DFT results

DFT (r2SCAN) predicts that Al6AsP5 [R3] has a cell volume (hexagonal axes, Z = 3) of 751.1 Å³ and a volume per atom of 20.86 Å³.
DFT (r2SCAN) predicts that Sc3HfN4 [P63/mmc] has a unit cell volume (16 atoms) of 182.6 Å³ and a volume per atom of 11.41 Å³.
DFT (r2SCAN) predicts that Sr2Cu6Al3 [R-3c] has a unit cell volume (hexagonal axes) of 1163 Å³ and a number of formula units Z of 6.
optB88-vdW gives La2S2Te [P-3m1, trigonal] a unit-cell volume (Z = 1) of 153.5 Å³.
DFT (PBEsol) predicts that the La-Pb compound La3Pb7 [Cmmm, orthorhombic] has a conventional cell volume of 596.1 Å³ and a number of atoms in the cell of 20.
DFT (r2SCAN) predicts that MoZn6 [Fm-3m] has a cell volume V of 442.4 Å³, a number of formula units Z of 4 and a volume per atom of 15.80 Å³.
rSCAN gives L12 Pt3Cr a unit cell volume of 59.38 Å³ and a number of formula units Z of 1.
DFT (PBEsol) gives Ti4Pb2O9F2 [C2/m, monoclinic] a unit-cell volume of 419.1 Å³, a number of atoms in the cell of 34 and a volume per atom of 12.33 Å³.
SevenNet-0 (machine-learned potential) gives Li3TbBi2 [P-3m1] a volume of the unit cell of 138.6 Å³ and a number of atoms in the cell of 6.
DFT (r2SCAN) predicts that KCuZnF6 (potassium copper zinc fluoride) [Imma, orthorhombic] has a unit cell volume of 519.5 Å³ and a number of atoms in the cell of 36.
DFT (r2SCAN) gives TiCd [P4/nmm] a unit cell volume (Z = 2) of 74.88 Å³.
DFT (r2SCAN) predicts that NpPd8 [I4/mmm] has a cell volume V (Z = 2) of 288.7 Å³.
DFT (PBEsol) gives In4GeS3 [Pmmn, orthorhombic] a volume of the unit cell (16 atoms) of 408.7 Å³.
DFT (PBE) predicts that PbI2 (lead diiodide) [Cm, monoclinic] has a cell volume of 1773 Å³ and a number of atoms in the cell of 36.
DFT (LDA) gives Y4AsN2Se [P2/m, monoclinic] a unit cell volume (8 atoms) of 143.3 Å³.
r²SCAN+SOC predicts that the Ta-Pt-Cu compound Ta3Pt4Cu [Pmmm, orthorhombic] has a volume of the conventional unit cell (8 atoms) of 124.3 Å³.
DFT (r2SCAN) gives Pd3Bi2S2 (palladium bismuth sulfide) [I2_13, cubic] a conventional cell volume (28 atoms) of 590.5 Å³ and a volume per atom of 21.09 Å³.
hybrid DFT (HSE06) predicts that ilmenite-type magnesium metasilicate has a volume of the conventional unit cell (hexagonal axes) of 262.1 Å³ and a number of formula units Z of 6.
r²SCAN+rVV10 gives the Ti-Ta-Co compound Ti4TaCo3 [P4/mmm, tetragonal] a unit-cell volume of 111.2 Å³ and a number of formula units Z of 1.
rVV10 predicts that Cu2Ca3O4Br2 [I4/mmm, tetragonal] has a cell volume of 356.8 Å³, a number of atoms in the cell of 22 and a volume per atom of 16.22 Å³.
DFT (r2SCAN) gives Sn2GeSi5 [Amm2, orthorhombic] a unit cell volume of 380.8 Å³, a number of formula units Z of 2 and a volume per atom of 23.80 Å³.
MACE-MPA-0+D3(BJ) (machine-learned potential) gives PbAl2HfO6 [Imm2] a volume of the conventional unit cell of 214.7 Å³ and a number of formula units Z of 2.
HISS+SOC gives the Mg-Hf-Zn compound MgHfZn [P4/nmm, tetragonal] a conventional cell volume of 116.9 Å³ and a number of formula units Z of 2.
r²SCAN+U gives NiGeF4 [Pmn2_1, orthorhombic] a cell volume (Z = 2) of 182.2 Å³.